First-principles data

Task: estimate the r2SCAN result for RhTaP(210) surface (Pnma).
Answer: E$_{surf}$ 1.59 J/m2

Task: estimate the r2SCAN result for Sn$_2$Ni$_2$Sr(101) surface (P4/nmm) (top layer a half layer of Sr, then NiSn).
Answer: vertical relaxation of surface strontium (negative towards the centre of the slab) -0.18 Å

Task: estimate the r2SCAN+rVV10 result for Eu$_2$RbBr$_5$ (I4/mcm).
Answer: μ_0M_s 0.65 T

Q: What does r2SCAN give for Y5In2Si (Pbam)?
A: The resistivity–mean free path product along the worst axis is 55.5 ×10⁻¹⁶ Ω m².